Formula, Symmetry, Functional, Result
BeLiP, #186, r²SCAN, unit cell volume (6 atoms) 72.18 Å³
LaYPtPd, Amm2, PET-MAD-S 1.6 (machine-learned potential), unit cell volume (8 atoms) 189.3 Å³; volume per atom 23.66 Å³
lithium strontium orthosilicate, #121, r²SCAN, unit cell volume (16 atoms) 177.8 Å³
Sn2BaTe3, #164, MACE-MPA-0 (machine-learned potential), unit cell volume 219.4 Å³; number of formula units Z 1
Ta3TiN6, #63, r²SCAN, unit cell volume 477.2 Å³; number of atoms in the cell 40
Ag3BiRu2(SO4)6, P-1, r²SCAN, unit cell volume (Z = 1) 482.8 Å³; volume per atom 13.41 Å³
CuLaSe3, #167, MACE-MPA-0 (machine-learned potential), "unit cell volume (hexagonal axes, 30 atoms) 671.5 Å³"
Re3Mo3LiTe8, #1, r2SCAN+rVV10, unit cell volume 364.8 Å³; number of formula units Z 1; volume per atom 24.32 Å³
Ag2HfSe3, C2/m, PBEsol, unit cell volume (Z = 4) 544.4 Å³
ZrTi3C4, Pm-3m, PBE, unit cell volume (8 atoms) 87.82 Å³
NbMn2S6, #12, r2SCAN+U+rVV10, unit cell volume 715.3 Å³; number of atoms in the cell 36
NiV2S4, C2/m, PBEsol, unit cell volume (Z = 2) 196.5 Å³; volume per atom 14.03 Å³